Computed values

r2SCAN+rVV10 gives Na3CeNp2Se6 (space group #12) an electron effective mass m_n* (density of states) of 0.84 m0, a CB effective density of states at 300 K of 1.9e+19 per cm³, a spacing of the two lowest conduction bands in the spin channel of the CBM of 0.19 eV, an energy offset to the CBM of the other spin channel of 0.45 eV, a hole density-of-states effective mass of 19 m0 and a N_v at 300 K of 2.1e+21 per cm³. AFQMC on cohesion (against r2SCAN) predicts that Li2BaTe2 (space group #139) has an auxiliary-field quantum Monte Carlo correction to the cohesive energy of 0.05 eV/atom. r²SCAN predicts that RbPaNb2O8 (space group P-3m1) has an electron effective mass m_n* (density of states) of 25 m0, a CB effective density of states at 300 K of 3.1e+21 per cm³, a spacing of the two lowest CBs of 0.19 eV, a m_h* of 3.8 m0, a hole density-of-states effective mass of 9.1 m0 and a N_v at 300 K of 6.9e+20 per cm³. r²SCAN predicts that BaYAuSi3 (space group #69) has an average interband ε₂ between 800 and 2500 nm of 16. HSE06 gives a B-on-Si substitution neighboring a C-on-Si substitution in β-Si3N4 (remark: some electrons of B_Si–C_Si(-4) may be the host's own; B_Si–C_Si(-4) may not be converged) a transition level (3-/4-) above E_v of 5.34 eV and a transition level (3-/4-) below E_c of 0.44 eV. r2SCAN+U predicts that Sc3VO6 (space group #73) has a density ρ of 4.06 g/cc and an energy relative to competing phases of 11 meV per atom. r²SCAN predicts that MgInGaSe4 (space group #82) (remark: signs depend on the cell's orientation) has a second-order non-linear optical coefficient d14 of -24.3 pm/V and a second-order non-linear optical coefficient d31 of -0.15 pm/V. PBEsol predicts that NbW4Mo5 (space group P4/mmm) has a mean atomic volume of 15.7 A^3/atom.